Simulation summary

r2SCAN with HSE06's shift run on a-Sb28Ga10Te62 (remark: a learned potential made the glass) finished: refractive index at 1550 nm = 4.601
PBEsol run on In2N8Sc3Y3 (#6), Ge_In (site 1 of 2), substituted fraction x = 1/4 (remark: doubtful: the moment doesn't fit the electron count, so bands are partly filled on this k-mesh) finished: net spin moment of the cell = 0.834 μB, largest spin moment on one atom = 0.142 μB
r2SCAN run on AlSn2Sr (#11) finished: wavelength (dip in reflectance) = 690 nm, reflectance (dip in reflectance) = 47 %
r2SCAN run on AgAuSrZn2 (#44) finished: elastic constant (C44) = 21.9 GPa, elastic constant (C55) = 16.6 GPa, elastic constant (C66) = 16.7 GPa
r2SCAN run on GeKO4Tl (#11) finished: field gradient Vzz (Ge) = 5.86 ×10²¹ V/m², field gradient's asymmetry (Ge) = 0.73, quadrupole coupling size (Ge) = 27.8 MHz, highest NQR line (Ge) = 4.43 MHz
r2SCAN run on Pd4Pt4W (#139) finished: resistivity times mean free path along worst axis = 10.7 ×10⁻¹⁶ Ω m²
r2SCAN run on AlIn2Mg9 (#123) finished: colour CIELAB (L*) = 93, colour CIELAB (a*) = 0.00, colour CIELAB (b*) = -1, colour CIELAB (C*) = 1
HSE06 run on BaClO2Sb (#63), Ba_Sb (remark: further charges may be stable) finished: transition level above valence band (0/-1) = 0.90 eV, transition level below conduction band (0/-1) = 3.08 eV